Q: What does r2SCAN meta-GGA give for orthorhombic Ag₄Au₂Ga (space group Cmmm)?
A: The unscreened plasma energy of free electrons is 6.08 eV, the least unscreened plasma energy over polarisations is 4.82 eV, the plasmonic quality −ε1/ε2 at 633 nm is 1.1, the sunlight absorbed by an opaque piece is 24 %, the daylight through a 10 nm film is 32 % and the width of hyperbolic range is 0.00 eV.

Task: estimate the r2SCAN meta-GGA result for monoclinic CaWB₃ (space group P2₁/m).
Answer: unscreened plasma energy of free electrons 3.52 eV, least unscreened plasma energy over polarisations 2.89 eV, lowest plasmon 19.69 eV, sunlight absorbed by an opaque piece 48 %, daylight through a 10 nm film 26 % and width of hyperbolic range 0.00 eV

Task: estimate the r2SCAN meta-GGA result for tetragonal Ca₂YAg₂ (space group P4/mbm).
Answer: unscreened plasma energy of free electrons 2.68 eV, least unscreened plasma energy over polarisations 2.19 eV, lowest plasmon 4.33 eV, width of clear window above plasmon 0.00 eV, plasmonic quality −ε1/ε2 at 633 nm 0.84 and sunlight absorbed by an opaque piece 33 %

Q: What does r2SCAN meta-GGA give for rhombohedral CaBi₃O₆ (space group R-3)?
A: The unscreened plasma energy of free electrons is 2.69 eV, the least unscreened plasma energy over polarisations is 1.04 eV, the lowest plasmon is 1.72 eV, the width of clear window above plasmon is 0.13 eV, the sunlight absorbed by an opaque piece is 74 % and the daylight through a 10 nm film is 83 %.

Q: What does r2SCAN meta-GGA give for monoclinic Sc₂Pd₃Ag₄ (space group C2/m)?
A: The unscreened plasma energy of free electrons is 4.36 eV, the least unscreened plasma energy over polarisations is 4.18 eV, the lowest plasmon is 9.16 eV, the sunlight absorbed by an opaque piece is 45 %, the daylight through a 10 nm film is 29 % and the width of hyperbolic range is 0.00 eV.

Q: What does r2SCAN+rVV10 give for hexagonal Ca₃In₃SnBi₂ (space group P-62m)?
A: The unscreened plasma energy of free electrons is 4.16 eV, the least unscreened plasma energy over polarisations is 3.17 eV, the lowest plasmon is 11.26 eV, the sunlight absorbed by an opaque piece is 41 %, the daylight through a 10 nm film is 23 % and the width of hyperbolic range is 0.00 eV.

Q: What does r2SCAN meta-GGA give for Li3Au (space group Fm-3m)?
A: The unscreened plasma energy of free electrons is 6.10 eV, the lowest plasmon is 4.02 eV, the width of clear window above plasmon is 0.00 eV, the plasmonic quality −ε1/ε2 at 633 nm is 4.1, the sunlight absorbed by an opaque piece is 14 % and the daylight through a 10 nm film is 52 %.

Task: estimate the r2SCAN meta-GGA result for orthorhombic MgRhGe₂ (space group Cmcm).
Answer: unscreened plasma energy of free electrons 4.32 eV, least unscreened plasma energy over polarisations 3.74 eV, lowest plasmon 17.85 eV, sunlight absorbed by an opaque piece 44 %, daylight through a 10 nm film 22 % and width of hyperbolic range 0.00 eV

Task: estimate the r2SCAN meta-GGA result for hexagonal Zr₂NiAs₂ (space group P6₃/mmc).
Answer: unscreened plasma energy of free electrons 2.33 eV, lowest plasmon 19.05 eV, sunlight absorbed by an opaque piece 46 %, daylight through a 10 nm film 27 %, width of hyperbolic range 0.00 eV and mean interband ε2 from 800 to 2500 nm 37

Task: estimate the r2SCAN meta-GGA result for tetragonal SrY₄Al₅ (space group P4/mmm).
Answer: unscreened plasma energy of free electrons 3.38 eV, least unscreened plasma energy over polarisations 2.34 eV, lowest plasmon 12.92 eV, plasmonic quality −ε1/ε2 at 633 nm 0.11, sunlight absorbed by an opaque piece 42 % and daylight through a 10 nm film 18 %

Q: What does r2SCAN meta-GGA give for orthorhombic PdAg₂S (space group Cmcm)?
A: The unscreened plasma energy of free electrons is 2.17 eV, the least unscreened plasma energy over polarisations is 1.15 eV, the sunlight absorbed by an opaque piece is 57 %, the daylight through a 10 nm film is 36 %, the width of hyperbolic range is 0.01 eV and the mean interband ε2 from 800 to 2500 nm is 14.

Q: What does r2SCAN meta-GGA give for orthorhombic Cu₆AlGe (space group Pmm2)?
A: The unscreened plasma energy of free electrons is 7.31 eV, the least unscreened plasma energy over polarisations is 6.61 eV, the lowest plasmon is 16.89 eV, the plasmonic quality −ε1/ε2 at 633 nm is 1.1, the sunlight absorbed by an opaque piece is 26 % and the daylight through a 10 nm film is 38 %.

Task: estimate the r2SCAN meta-GGA result for tetragonal YTaCo (space group P4/nmm).
Answer: unscreened plasma energy of free electrons 3.82 eV, least unscreened plasma energy over polarisations 2.87 eV, lowest plasmon 15.25 eV, sunlight absorbed by an opaque piece 49 %, daylight through a 10 nm film 25 % and width of hyperbolic range 0.00 eV

Q: What does r2SCAN meta-GGA give for tetragonal CoNi₄Cu (space group P4/mmm)?
A: The unscreened plasma energy of free electrons is 6.54 eV, the least unscreened plasma energy over polarisations is 6.31 eV, the plasmonic quality −ε1/ε2 at 633 nm is 0.57, the sunlight absorbed by an opaque piece is 28 %, the daylight through a 10 nm film is 21 % and the width of hyperbolic range is 0.00 eV.

Task: estimate the r2SCAN meta-GGA result for orthorhombic La₂Zn₅Al₃ (space group Ibam).
Answer: unscreened plasma energy of free electrons 4.60 eV, least unscreened plasma energy over polarisations 4.47 eV, lowest plasmon 13.00 eV, sunlight absorbed by an opaque piece 40 %, daylight through a 10 nm film 21 % and width of hyperbolic range 0.00 eV

Q: What does r2SCAN meta-GGA give for tetragonal CaCoRuP₂ (space group I-4m2)?
A: The unscreened plasma energy of free electrons is 4.18 eV, the least unscreened plasma energy over polarisations is 4.06 eV, the lowest plasmon is 19.45 eV, the sunlight absorbed by an opaque piece is 48 %, the daylight through a 10 nm film is 28 % and the width of hyperbolic range is 0.00 eV.

Task: estimate the r2SCAN meta-GGA result for monoclinic Zr₃Pd₄Cu₂ (space group C2/m).
Answer: unscreened plasma energy of free electrons 3.19 eV, least unscreened plasma energy over polarisations 2.49 eV, lowest plasmon 11.56 eV, sunlight absorbed by an opaque piece 50 %, daylight through a 10 nm film 24 % and width of hyperbolic range 0.00 eV

Task: estimate the r2SCAN meta-GGA result for monoclinic Y₂Al₂Ge₃ (space group C2/m).
Answer: unscreened plasma energy of free electrons 2.65 eV, least unscreened plasma energy over polarisations 1.98 eV, lowest plasmon 15.41 eV, sunlight absorbed by an opaque piece 51 %, daylight through a 10 nm film 23 % and width of hyperbolic range 0.00 eV

Q: What does r2SCAN meta-GGA give for tetragonal Pt₇InSn₂Bi₂ (space group I4/mmm)?
A: The unscreened plasma energy of free electrons is 4.95 eV, the least unscreened plasma energy over polarisations is 3.31 eV, the plasmonic quality −ε1/ε2 at 633 nm is 0.22, the sunlight absorbed by an opaque piece is 34 %, the daylight through a 10 nm film is 19 % and the width of hyperbolic range is 0.00 eV.

Task: estimate the r2SCAN meta-GGA result for orthorhombic Mg₈Ag₂Al (space group Imm2).
Answer: unscreened plasma energy of free electrons 5.51 eV, least unscreened plasma energy over polarisations 4.98 eV, lowest plasmon 10.72 eV, plasmonic quality −ε1/ε2 at 633 nm 1.4, sunlight absorbed by an opaque piece 20 % and daylight through a 10 nm film 17 %

Q: What does r2SCAN+rVV10 give for monoclinic NbNi₂S₃ (space group P2₁/m)?
A: The unscreened plasma energy of free electrons is 1.89 eV, the least unscreened plasma energy over polarisations is 0.91 eV, the lowest plasmon is 4.77 eV, the width of clear window above plasmon is 0.00 eV, the sunlight absorbed by an opaque piece is 61 % and the daylight through a 10 nm film is 34 %.

Q: What does r2SCAN meta-GGA give for tetragonal ZrRuIn₅ (space group P4/mmm)?
A: The unscreened plasma energy of free electrons is 4.60 eV, the least unscreened plasma energy over polarisations is 4.32 eV, the lowest plasmon is 12.99 eV, the sunlight absorbed by an opaque piece is 46 %, the daylight through a 10 nm film is 26 % and the width of hyperbolic range is 0.00 eV.

Task: estimate the r2SCAN meta-GGA result for monoclinic FeCo₄ (space group C2/m).
Answer: unscreened plasma energy of free electrons 7.62 eV, least unscreened plasma energy over polarisations 7.44 eV, lowest plasmon 15.52 eV, plasmonic quality −ε1/ε2 at 633 nm 0.12, sunlight absorbed by an opaque piece 31 % and daylight through a 10 nm film 26 %

Q: What does r2SCAN meta-GGA give for hexagonal Zr₃PdAl₃Si₂ (space group P-62m)?
A: The unscreened plasma energy of free electrons is 2.93 eV, the least unscreened plasma energy over polarisations is 2.57 eV, the lowest plasmon is 17.26 eV, the sunlight absorbed by an opaque piece is 46 %, the daylight through a 10 nm film is 23 % and the width of hyperbolic range is 0.00 eV.